Computed values

| Compound | Space group | Functional | Remark | Result |
|---|---|---|---|---|
| Sr3MnTaO7 | Aea2 | PBE+U | - | volume of the unit cell 676.3 Å³; number of atoms in the cell 48 |
| BeZnCd8S4Te6 | Pm | HSE06 | - | unit cell volume 584.4 Å³; number of formula units Z 1 |
| Tc6Ni3Pd5 | P-6 | r2SCAN | - | unit cell volume (14 atoms) 190.8 Å³ |
| SrPdFeGe2 | F222 | HSE06 | doubtful: the cell isn't fully relaxed | volume of the conventional unit cell 395.8 Å³; number of atoms in the cell 20 |
| gallium vanadate | Cmcm | LDA | - | conventional cell volume 269.1 Å³; number of formula units Z 4 |
| moganite (SiO2) | C2/c | BKS (force field) | doubtful | unit cell volume (Z = 12) 436.2 Å³ |
| GeSi2N4 | Pm | GFN1-xTB (tight binding) | - | unit cell volume 165.4 Å³; number of atoms in the cell 14; volume per atom 11.82 Å³ |
| PH4Br | P4/nmm | r²SCAN+rVV10 | - | volume of the unit cell 152.6 Å³; number of atoms in the cell 12 |
| Nb2CrB2 | P4/mbm | PBEsol | - | unit cell volume (10 atoms) 111.9 Å³ |
| CsTi2CP | P4mm | PBE | - | unit-cell volume (Z = 1) 125.7 Å³; volume per atom 25.13 Å³ |
| Nb2AsP | P-6m2 | r2SCAN | - | conventional cell volume (4 atoms) 67.15 Å³ |
| HfPdNiAl | P-6m2 | PET-OMat-S (machine-learned potential) | - | cell volume 126.5 Å³; number of atoms in the cell 8; volume per atom 15.81 Å³ |
| ScAl3N4 | P63mc | r2SCAN | - | cell volume 181.0 Å³; number of atoms in the cell 16 |
| Cd5SSe4 | I-4 | HISS | - | volume of the unit cell (20 atoms) 555.1 Å³ |
| KCu3SSe | P3m1 | MS0 | - | volume of the conventional unit cell 147.1 Å³; number of formula units Z 1 |
| Pb2Bi2Se5 | P-3m1 | rev-vdW-DF2 | - | unit cell volume 515.3 Å³; number of atoms in the cell 18; volume per atom 28.63 Å³ |
| Ir6ZnAl5 | Immm | r2SCAN | - | cell volume (24 atoms) 321.6 Å³; volume per atom 13.40 Å³ |
| CdMgSe2 | P3m1 | LDA | - | volume of the unit cell 104.6 Å³; number of formula units Z 1 |
| Ta2SiGe3 | C2 | r2SCAN | - | unit cell volume (12 atoms) 190.0 Å³ |
| Au2ZnSiTe4 | I-4 | MACE-MPA-0 (machine-learned potential) | - | unit cell volume 485.4 Å³; number of formula units Z 2 |
| LiNiAs | P6_3/mmc | PBE | - | volume of the unit cell (12 atoms) 174.1 Å³; volume per atom 14.51 Å³ |
| W3Cr | Fm-3m | r2SCAN | - | unit cell volume 238.2 Å³; number of atoms in the cell 16 |
| Bi4O5S | Pcc2 | r²SCAN+rVV10 | - | unit-cell volume (Z = 8) 1395 Å³ |
| V2CoPd | P4/mmm | r²SCAN+rVV10 | - | volume of the unit cell 50.10 Å³; number of formula units Z 1 |